Calculations on Al4BSbAs4 (Imm2, orthorhombic) with SevenNet-0 (machine-learned potential) yield a unit cell volume of 445.4 Å³, a number of atoms in the cell of 20 and a volume per atom of 22.27 Å³.
Calculations on ZnCoRhO4 (Imma, orthorhombic) with r2SCAN yield a unit cell volume of 285.3 Å³ and a number of formula units Z of 4.
With PET-OMAD-S (machine-learned potential), we obtain for InBN2 (P-4m2, tetragonal) a unit cell volume of 39.70 Å³, a number of formula units Z of 1 and a volume per atom of 9.926 Å³.
Calculations on YZrNi10 (Pmmm, orthorhombic) with r2SCAN yield a unit cell volume (Z = 1) of 154.3 Å³.
With r2SCAN+D3(BJ)-ATM, we obtain for Sc2GaAl3P6 (P31m, trigonal) a unit cell volume of 265.3 Å³ and a number of formula units Z of 1.
Calculations on LaB2N3 (P-62m, hexagonal) with r2SCAN yield a unit cell volume (Z = 1) of 69.00 Å³.
With PBE, we obtain for LiPr2IrO6 (P21/c, monoclinic) a unit cell volume of 250.6 Å³ and a number of atoms in the cell of 20.
Calculations on Ba2Pt8As (Amm2) with r2SCAN yield a unit cell volume of 436.3 Å³, a number of atoms in the cell of 22 and a volume per atom of 19.83 Å³.
With MACE-MPA-0 (machine-learned potential), we obtain for TiWPtCu (Pmmm, orthorhombic) (remark: doubtful: it relaxed to a cell whose proportions differ from the given one's by over 8%) a unit cell volume (Z = 1) of 58.60 Å³.
With MACE-MPA-0 (machine-learned potential), we obtain for BaPbHf2O6 (P4/mmm, tetragonal) a unit cell volume of 146.3 Å³ and a number of atoms in the cell of 10.
With r2SCAN+rVV10, we obtain for V2O5·3H2O (C2, monoclinic) a unit cell volume of 660.5 Å³ and a number of formula units Z of 4.
Calculations on tetragonal Heusler Rh2FeSn with r2SCANh yield a unit cell volume of 118.8 Å³ and a number of formula units Z of 2.